compound; space group; functional; remark; result
RbCoF4; No. 2; r2SCAN+U shifted to the HSE06 gap; -; "refractive index at 589 nm for light polarized at 42° to a 1.49; index of refraction at 589 nm along a principal axis tilted 47° from b 1.53; refractive index at 589 nm at 49° to the c axis 1.59"
Cs2LiMoCl6; R-3m; r2SCAN+U+rVV10 shifted to the HSE06 gap; -; "refractive index for 589 nm light polarised normal to the c axis 1.87; refractive index n in the crystallographic c direction at λ = 589 nm 1.88"
NaCuTe; P4/nmm; r2SCAN shifted to the HSE06 gap; -; "refractive index for 589 nm light polarised normal to the c axis 3.11; refractive index n in the crystallographic c direction at λ = 589 nm 3.04"
BaMnSi3O9; P-6c2; r2SCAN+U shifted to the HSE06 gap; -; "refractive index for 589 nm light polarised normal to the c axis 1.81; refractive index n in the crystallographic c direction at λ = 589 nm 1.84"
Ca3PbS4; No. 47; r2SCAN shifted to the HSE06 gap with spin–orbit coupling; -; "refractive index along the a axis at 589 nm 2.63; refractive index n along [010] at λ = 589 nm 3.59; refractive index n in the crystallographic c direction at λ = 589 nm 2.64"
IrSiSe; No. 14; r2SCAN shifted to the HSE06 gap; -; "refractive index at 589 nm at 10° to the c axis 4.12; refractive index at 589 nm for light polarized at 12° to a 4.46; refractive index n along [010] at λ = 589 nm 4.59"
Li2MgNpS4; P2/m; r2SCAN shifted to the HSE06 gap; -; "refractive index at 589 nm at 40° to the c axis 2.37; refractive index at 589 nm for light polarized at 21° to a 2.53; refractive index n along [010] at λ = 589 nm 2.55"
Rb3Y2NpSe6; No. 12; r2SCAN+rVV10 shifted to the HSE06 gap; -; "refractive index at 589 nm approximately along c* 2.25; refractive index at 589 nm for light polarized at 3° to a 2.44; refractive index n along [010] at λ = 589 nm 2.58"
GaAl4P5; Imm2; r2SCAN shifted to the HSE06 gap; -; "refractive index along the a axis at 589 nm 2.95; refractive index n along [010] at λ = 589 nm 2.94; refractive index n in the crystallographic c direction at λ = 589 nm 2.94"
Cs2Li2TiS4; No. 132; r2SCAN+rVV10 shifted to the HSE06 gap; -; "refractive index for 589 nm light polarised normal to the c axis 2.12; refractive index n in the crystallographic c direction at λ = 589 nm 2.10"
KBa4(BO3)3; No. 40; r2SCAN shifted to the HSE06 gap; -; "refractive index along the a axis at 589 nm 1.75; refractive index n along [010] at λ = 589 nm 1.75; refractive index n in the crystallographic c direction at λ = 589 nm 1.77"
C6H3ClF5N; No. 2; r2SCAN+rVV10 shifted to the HSE06 gap; -; "index of refraction at 589 nm along a principal axis tilted 34° from b 1.46; refractive index at 589 nm for light polarized at 46° to a 1.75; refractive index at 589 nm at 32° to the c axis 1.77"
Pa2TeO8; No. 12; r2SCAN shifted to the HSE06 gap; -; "refractive index n along [010] at λ = 589 nm 2.16; refractive index at 589 nm approximately along c* 2.16; refractive index at 589 nm for light polarized at 4° to a 2.33"
La2H4Po; No. 166; r2SCAN shifted to the HSE06 gap with spin–orbit coupling; -; "refractive index for 589 nm light polarised normal to the c axis 3.34; refractive index n in the crystallographic c direction at λ = 589 nm 3.42"
Li3Y2USe6; C2/m; r2SCAN shifted to the HSE06 gap; -; "refractive index along the a axis at 589 nm 2.17; refractive index n along [010] at λ = 589 nm 2.19; refractive index at 589 nm normal to the ab plane 2.38"
GaTeS3; No. 14; r2SCAN+rVV10 shifted to the HSE06 gap; -; "refractive index at 589 nm for light polarized at 51° to a 1.49; refractive index at 589 nm at 26° to the c axis 3.03; refractive index n along [010] at λ = 589 nm 3.02"
KNa4CuO2Se; No. 123; r2SCAN shifted to the HSE06 gap; -; "refractive index for 589 nm light polarised normal to the c axis 1.87; refractive index n in the crystallographic c direction at λ = 589 nm 1.92"
Zr3Ru; No. 223; GGA-PBEsol; doubtful: two programs disagree under PBEsol; "n at 589 nm 3.740; k at 589 nm 4.859"
Ca2HfSnN4; P2/m; r2SCAN shifted to the HSE06 gap; -; "refractive index at 589 nm at 3° to the c axis 2.62; refractive index at 589 nm for light polarized almost perpendicular to the bc plane 2.83; refractive index n along [010] at λ = 589 nm 2.89"
CaYCuTe2Se; Cmcm; r2SCAN+rVV10 shifted to the HSE06 gap; -; "refractive index along the a axis at 589 nm 3.39; refractive index n along [010] at λ = 589 nm 3.46; refractive index n in the crystallographic c direction at λ = 589 nm 3.26"
C11H15NO3; No. 2; r2SCAN+rVV10 shifted to the HSE06 gap; -; "index of refraction at 589 nm along a principal axis tilted 32° from b 1.56; refractive index at 589 nm for light polarized at 38° to a 1.75; refractive index at 589 nm at 20° to the c axis 1.86"
KLiSnF4; No. 11; r2SCAN shifted to the HSE06 gap; -; "refractive index at 589 nm at 52° to the c axis 1.57; refractive index at 589 nm for light polarized at 31° to a 1.62; refractive index n along [010] at λ = 589 nm 1.72"
TaC2H6TeCl5; No. 36; r2SCAN+rVV10 shifted to the HSE06 gap; -; "refractive index along the a axis at 589 nm 2.13; refractive index n along [010] at λ = 589 nm 2.07; refractive index n in the crystallographic c direction at λ = 589 nm 2.07"
NaCrP2Se6; No. 5; r2SCAN+rVV10 shifted to the HSE06 gap; -; "refractive index at 589 nm normal to the ab plane 2.75; refractive index along the a axis at 589 nm 3.23; refractive index n along [010] at λ = 589 nm 3.26"
ordered AgInSe0.5S1.5; No. 5; r2SCAN+rVV10 shifted to the HSE06 gap; -; "refractive index at 589 nm for light polarized almost perpendicular to the bc plane 2.65; refractive index n along [010] at λ = 589 nm 2.76; refractive index at 589 nm at 4° to the c axis 2.78"
Na2NHSO3; No. 56; r2SCAN shifted to the HSE06 gap; -; "refractive index along the a axis at 589 nm 1.55; refractive index n along [010] at λ = 589 nm 1.54; refractive index n in the crystallographic c direction at λ = 589 nm 1.56"
ZnBeSe2; No. 122; r2SCAN shifted to the HSE06 gap; -; "refractive index for 589 nm light polarised normal to the c axis 2.54; refractive index n in the crystallographic c direction at λ = 589 nm 2.50"
UB2O6; No. 15; r2SCAN shifted to the HSE06 gap with spin–orbit coupling; -; "refractive index along the a axis at 589 nm 1.73; refractive index n along [010] at λ = 589 nm 1.77; refractive index at 589 nm normal to the ab plane 1.83"
Mg2ScTaN4; No. 10; r2SCAN shifted to the HSE06 gap; -; "refractive index at 589 nm for light polarized almost perpendicular to the bc plane 2.75; refractive index at 589 nm at 9° to the c axis 3.06; refractive index n along [010] at λ = 589 nm 3.11"
HgCoNpO6; No. 163; r2SCAN+U shifted to the HSE06 gap; -; "refractive index for 589 nm light polarised normal to the c axis 2.87; refractive index n in the crystallographic c direction at λ = 589 nm 2.51"
BaBi2CoO2(PO4)2; No. 14; r2SCAN+U shifted to the HSE06 gap; -; "refractive index at 589 nm at 9° to the c axis 1.94; refractive index at 589 nm for light polarized almost perpendicular to the bc plane 2.00; refractive index n along [010] at λ = 589 nm 2.01"
C14H10N8S2; No. 2; r2SCAN+rVV10 shifted to the HSE06 gap; -; "refractive index at 589 nm at 28° to the c axis 1.77; refractive index at 589 nm for light polarized at 42° to a 1.87; index of refraction at 589 nm along a principal axis tilted 23° from b 2.07"